First-principles data

| Formula | Space group | System | Theory | Remark | Result |
|---|---|---|---|---|---|
| Ga3AlN4 | Cmc2_1, No. 36 | - | a calculation of effective masses (r2SCAN on HSE06's structure, without spin-orbit coupling) | - | avg. m_h* 1.70 m₀; hole effective mass in the lightest direction 1.44 m₀; m_h* along the heaviest direction 1.97 m₀; density of states effective mass of holes m_dh 2.26 m₀; vertical energy spacing from the valence band edge to the next band below 0.03 eV; smallest separation ΔE_min to the next band for near-edge hole states 0.00 eV |
| YCu4P3 | P4/mmm, No. 123 | - | DFT (r2SCAN) | - | (ρλ)_max (worst transport axis) 33.4 ×10⁻¹⁶ Ω m² |
| Sr5CaO6 | C2/m | holes | HSE06 + SOC | - | Seebeck coefficient α for a doping density of 1e+18/cm³ at 600 K 808 μV K⁻¹; Seebeck coefficient α for a doping density of 1e+19/cm³ at 600 K 609 μV K⁻¹; Seebeck coefficient α for a doping density of 1e+20/cm³ at 600 K 413 μV K⁻¹; Seebeck coefficient α for a doping density of 1e+21/cm³ at 600 K 227 μV K⁻¹ |
| SrMg5P4 (10-10) surface | P-3m1, No. 164 | outermost layer half a layer of SrMg, subsurface Mg2P2, from the bulk band edges | DFT (r2SCAN) | - | surface electron affinity χ 1.72 eV |
| CaCd2GeSi | I4mm, No. 107 | - | HSE12+SOC | - | calculated band-gap energy 0.00 eV |
| Fe3Pt3Cu2 | Immm, No. 71 | - | DFT (r2SCAN) | - | principal component of the electric field gradient at the copper site 0.79 ×10²¹ V/m²; EFG asymmetry (Cu) 0.94; size of the Cu NMR quadrupolar coupling C_Q 4.21 MHz; highest Cu NQR frequency 2.40 MHz |
| Sr4Cu2O7 | P2_1/c, No. 14 | at 300 kelvin | DFT (r2SCAN) | - | 100 × F_cubic/F_harmonic at classical thermal displacements 17; percentage contribution of four-phonon processes to the scattering of heat-carrying phonons 6; 100 × κ_C/(κ_P + κ_C) 10 |
| Ba2MgC6O6N6 | R-3 | Mg vacancy | r2SCAN with HSE06 band edges | further charges may be stable | no-phonon line energy for electron trapping by the defect in charge state -1 4.14 eV; structural relaxation energy after a defect of charge -1 captures an electron 1.18 eV; average phonon energy for electron capture in charge state -1 115 meV; classical NMP barrier (e⁻ capture, initial charge state -1) 1.85 eV; emission peak energy for radiative electron capture in charge state -1 2.96 eV; full width at half maximum of the emission band at room temperature for electron capture at charge -1 0.88 eV |
| NaBa3NpO6 | R-3c | - | r2SCAN+U | - | Ba 5p orbital occupancy per atom 5.9; barium 5p band centre (filled states only, valence band top at zero) -12.28 eV; Np 6d orbital occupancy per atom 1.6; neptunium 6d band centre (filled states only, valence band top at zero) -3.89 eV; Np 5f orbital occupancy per atom 3.7; neptunium 5f band centre (filled states only, valence band top at zero) -1.81 eV |
| SrCaZnP2 | Cmc21 | - | DFT (r2SCAN) | - | energy above the ground-state hull 62 meV/atom; E_coh per atom 3.53 eV/atom; calculated density 3.46 g cm⁻³ |
| PtP2O7 | P21/c | - | DFT (r2SCAN) | - | cohesive energy with SOC 4.96 eV/atom |
| 3C-SiC(001)–ZrNi interface | - | - | DFT (r2SCAN) | - | specific interfacial energy 1.54 J/m² |
| Ba2Si3O8 | P21 | - | an estimate of Ce³⁺'s light (r2SCAN+U ΔSCF and a learned potential's force constants, scaled to measurement) | - | estimated E_em (Ce³⁺, 5d→4f) 3.71 eV |
| Al9Si2O16(BO3) | Cm, No. 8 | - | DFT (r2SCAN) | - | electron Fröhlich coupling constant 1.87; electron polaron stabilization energy 180 meV; polaron mass for electrons 0.65 m₀; valence-band Fröhlich constant 9.51; effective longitudinal optical phonon frequency 94 meV |
| TaMnCoAl | F-43m | - | DFT (r2SCAN) | - | volume 12.8 Å^3/atom |
| Y3Mg3IrCuAg | P-6 | - | DFT (r2SCAN) | - | real dielectric function ε_1(633 nm) -8.0; absorptive part ε_2 of the complex permittivity for 633 nm light 17 |
| Hf3Pd4Bi2Sb2 | I-42m | - | DFT (r2SCAN) | - | square root of the per-axis mean-square displacement (MSD) of Hf at 298 K 0.073 Å; square root of the per-axis mean-square displacement (MSD) of Pd at 298 K 0.079 Å; square root of the per-axis mean-square displacement (MSD) of Bi at 298 K 0.081 Å; square root of the per-axis mean-square displacement (MSD) of Sb at 298 K 0.077 Å |
| LaMnGe3 | I4mm, No. 107 | - | DFT (r2SCAN) | - | Fermi-level DOS projected onto La 5d orbitals (per eV per La atom) 0.32; Fermi-level DOS projected onto La 4f orbitals (per eV per La atom) 0.099; Fermi-level DOS projected onto Mn 3d orbitals (per eV per Mn atom) 0.79; Fermi-level DOS projected onto Ge 4s orbitals (per eV per Ge atom) 0.045; Fermi-level DOS projected onto Ge 4p orbitals (per eV per Ge atom) 0.27 |
| LiCrF4 | P2_1/c, No. 14 | - | r2SCAN+U | - | CBM effective mass 3.00 m₀ |
| Ba2Pd6BiTe | C2/m, No. 12 | - | r2SCAN+rVV10 | - | R(450 nm) 47 %; R(550 nm) 50 %; R(633 nm) 49 %; R(650 nm) 49 % |
| K2GaAlTe4 | I-4, No. 82 | - | hybrid DFT (HSE06) | - | calculated smallest direct band-gap energy E_g,dir 2.53 eV; calculated band gap with SOC 2.28 eV; calculated smallest direct gap including spin–orbit coupling (SOC) 2.40 eV |
| Ag3NbSe2S2 | Cmm2, No. 35 | Nb_Ag, Wyckoff 2a (0, 0, 0), at the chemical potential limit that most favors the defect | r2SCAN+rVV10 with HSE06 band edges | further charges may be stable | formation energy E_f of the defect with charge +1 for a Fermi level at the top of the valence band 2.01 eV; formation energy E_f of the defect with charge 0 for a Fermi level at the top of the valence band 2.79 eV; formation energy E_f of the defect with charge -1 for a Fermi level at the top of the valence band 4.74 eV; formation energy E_f of the defect with charge -2 for a Fermi level at the top of the valence band 7.50 eV |
| SnB2O3F2 (10-10) surface | P31m, No. 157 | - | band alignment in G0W0 (on r2SCAN's bands) | - | E_vac − E_VBM at the G0W0 level 8.30 eV; G0W0 electron affinity of the most stable surface 1.04 eV |
| MnFeAl2 | Pmm2, No. 25 | - | DFT (r2SCAN) | - | Mn 3d orbital occupancy per atom 5.8; E_F-referenced center of mass of the occupied Mn 3d partial DOS -2.50 eV; Fe 3d orbital occupancy per atom 6.8; E_F-referenced center of mass of the occupied Fe 3d partial DOS -2.62 eV; Al 3p orbital occupancy per atom 2.5; E_F-referenced center of mass of the occupied Al 3p partial DOS -4.04 eV |